{"formula": "Ag2LaCaO4", "sg": "P4/mmm", "xc": "r²SCAN", "width of the clear window above the lowest plasmon [eV]": 0.77, "width of the hyperbolic range of photon energy [eV]": 1.53, "chroma C*": 17, "lightness L*": 37, "redness a*": 9, "yellowness b*": -15}
{"formula": "CaHf2N3", "sg": "C2/m", "xc": "r²SCAN", "width of the clear window above the lowest plasmon [eV]": 0.86, "width of the hyperbolic range of photon energy [eV]": 0.00, "chroma C*": 51, "lightness L*": 39, "redness a*": 51, "yellowness b*": -7}